HfBa2S4 in I4/mmm, #139
functional: r2SCANh
cell volume V: 386.0 Å³
number of atoms in the cell: 14

hcp Tc in P63/mmc, #194
functional: PBE
cell volume (2 atoms): 29.19 Å³
volume per atom: 14.59 Å³

HfSi2 in Fddd, #70
functional: PBE
cell volume V (Z = 8): 388.8 Å³

Ca2BiO2Br3 in Cmcm
functional: PBE+D3
cell volume (32 atoms): 755.2 Å³